When a sheet of Cu2CrS4 (space group P-42m) (2 layers) is calculated with LDA, the CBM depth below vacuum is 5.41 eV.
We ran HSE06+BSE on ZnZrF6 (space group P-31c) and found that its lowest direct exciton binding energy is 2.240 eV, its E_opt (first bright exciton) is 6.271 eV and its 589 nm refractive index with excitonic contributions included is 1.568.
When tetragonal La5GeS4 (space group I4/m, No. 87) is calculated with r2SCAN+rVV10, the La 5d partial density of states at the Fermi level per eV per La atom is 0.61, the La 4f partial density of states at the Fermi level per eV per La atom is 0.13, the Ge 4s partial density of states at the Fermi level per eV per Ge atom is 0.003, the Ge 4p partial density of states at the Fermi level per eV per Ge atom is 0.21 and the S 3p partial density of states at the Fermi level per eV per S atom is 0.052.
We ran HSE on positive charge carriers (holes) in tetragonal PrRhGe3 (space group I4mm, No. 107) and found that its Seebeck coefficient α for a doping density of 1e+18/cm³ at 300 K is 0 μV K⁻¹, its Seebeck coefficient α for a doping density of 1e+19/cm³ at 300 K is 0 μV K⁻¹, its Seebeck coefficient α for a doping density of 1e+20/cm³ at 300 K is 0 μV K⁻¹ and its Seebeck coefficient α for a doping density of 1e+21/cm³ at 300 K is 1 μV K⁻¹.
When monoclinic La2O2(O2) (space group C2/m, No. 12) (at 600 kelvin) is calculated with r²SCAN, the κL,a is 4.8 W/(m K), the lattice contribution to the b-axis thermal conductivity is 4.5 W/(m K) and the κ_lat (c axis) is 3.4 W/(m K).
We ran LDA on Pb2ZnO2I2 (space group C2/m) (remark: without LO-TO splitting) and found that its highest-frequency Γ mode without LO–TO splitting is 544 cm⁻¹.
When monoclinic Y2MnFeO6 (space group P21/c, No. 14) is calculated with r2SCAN+U, the NN Mn–O separation is 1.92 angstrom, the NN Fe–O separation is 1.95 angstrom and the NN Y–O separation is 2.25 angstrom.
We ran r²SCAN on trigonal SrAu8Bi3 (space group P3m1, No. 156) and found that its CIELAB lightness L* is 83, its CIELAB a* is 1, its colour coordinate b* is 2 and its metric chroma C*ab is 2.
When tetragonal BeHgGeSiAs4 (space group I-4, No. 82) is calculated with HSEsol, the theoretical E_gap is 1.10 eV.
We ran r²SCAN on hexagonal Ta5Ge3B (space group P63/mcm, No. 193) and found that its modulus of rigidity is 123 GPa and its Young's modulus E is 310 GPa.
We ran r²SCAN on Hf4C2BiS (space group P-6m2) and found that its B0 is 153 GPa.
We ran r²SCAN on tetragonal La3Ta2P2N4 (space group I4/mmm, No. 139) and found that its ε2^inter(3 eV) is 9.7 and its ε2^inter(5 eV) is 7.5.
When orthorhombic Ba3SnAs4 (space group Pnma, No. 62) is calculated with r2SCAN+rVV10, the average volume per atom is 31.7 Å³/atom.
When tetragonal Ba4GeP4 (space group P42/nmc, No. 137) is calculated with r2SCAN+rVV10, the formation energy relative to the convex hull is 31 meV per atom, the energy of cohesion is 4.14 eV atom⁻¹ and the calculated density is 4.41 g cm⁻³.
We ran r²SCAN on cubic OsSe2 (space group Pa-3, No. 205) and found that its cohesive energy (Ec) is 4.64 eV atom⁻¹. In the lab, OsSe2 (Pa-3) shows a cohesive energy of 4.42 eV per atom (heats of formation).
When Ba3SrSi2 (space group Pmc21) is calculated with HSE06 with spin–orbit coupling, the intrinsic thermopower at 300 K is -158 μV K⁻¹, the intrinsic thermopower at 600 K is -140 μV K⁻¹ and the intrinsic thermopower at 900 K is -162 μV K⁻¹.
When trigonal ordered Sn1.25Si0.75Pb (space group P3m1, No. 156) (+1.5% (11-20) biaxial strain) is calculated with GGA-PBEsol, the average volume per atom is 33.2 Å³/atom.
We ran r²SCAN on the V_Ga⁰ defect in orthorhombic ordered Ga0.5Al0.5N (space group Pna21, No. 33) and found that its change in total cell magnetization due to one vacancy is 3 Bohr magnetons.
We ran PET-OMat-S (machine-learned potential) on chalcopyrite CuGaTe2 (space group I-42d, No. 122) (under uniaxial strain of +1% in the [110] direction) and found that its average volume per atom is 28.3 Å³/atom.
When rhombohedral Y4Ti3GeO14 (space group R-3m, No. 166) is calculated with r²SCAN, the Y c-axis RMS displacement at 298 K is 0.081 angstrom, the √⟨u_⊥c²⟩ of Y at 298 K is 0.101 angstrom, the Ti c-axis RMS displacement at 298 K is 0.066 angstrom, the √⟨u_⊥c²⟩ of Ti at 298 K is 0.081 angstrom, the Ge c-axis RMS displacement at 298 K is 0.053 angstrom and the √⟨u_⊥c²⟩ of Ge at 298 K is 0.056 angstrom.
When CaAs (space group P-62m) (at 600 K) is calculated with r2SCAN+rVV10, the median mean free path of heat-carrying phonons is 20 nm, the median speed of heat-carrying phonons is 2.8 km s⁻¹ and the median relaxation time τ of the heat carriers is 5.8 ps.
We ran r2SCAN+D3(BJ) on tetragonal ordered Cs1.5Rb0.5Te (space group P-4m2, No. 115) (-0.75% (001) biaxial strain) and found that its theoretical E_gap is 2.17 eV.
When Cs2LiInP2 (space group Ibam) is calculated with r2SCAN+rVV10, the Vzz(P) is -5.15 ×10²¹ V/m² and the electric field gradient asymmetry η at the phosphorus nucleus is 0.05.
We ran r2SCAN+U+rVV10 shifted to the HSE06 gap on trigonal TlCuMn2Cl8 (space group P-3, No. 147) and found that its refractive index extrapolated to infinite wavelength is 2.84, its ε_inf is 8.09, its index of refraction at 589 nm is 1.49, its zero-frequency electronic birefringence Δn(0) is 0.306, its birefringence at 589 nm is 0.018 and its threshold energy for direct absorption of 1 per micrometer is 0.94 eV.